Compound  Space group  Case  Method  Result
Cs2LiMnO4  Cmc21  -  r2SCAN+U  calculated minimum direct energy gap 2.33 eV
Tl3Bi2NpSe6  C2/m  -  r2SCAN+rVV10  electron effective mass along a direction 11° from [10−1] 0.15 mₑ; b-axis electron effective mass 0.34 mₑ; electron effective mass along a direction 16° from [101] 0.41 mₑ
BaCaAu2  Amm2  -  DFT (r2SCAN)  formation enthalpy -0.8 eV per atom
triclinic Sc₄Ti₃O₁₂  P1, No. 1  -  DFT (r2SCAN)  static ε_r 30
triclinic Al₂SnI₄Br₂  P1, No. 1  -  HSE06+D3  mean atomic volume 41 Å³/atom
orthorhombic TlOCl  Pmmn, No. 59  atomically thin sheet, 2L  HSE06+D3  energy of cleavage 0.2 J m⁻²
rhombohedral Nb₃SeS₅  R3, No. 146  -  HSE06+D3(BJ)  formation enthalpy -1.2 eV per atom
Pu2ONBr  C2/m  -  hybrid DFT (HSE06)  calculated minimum direct energy gap 1.97 eV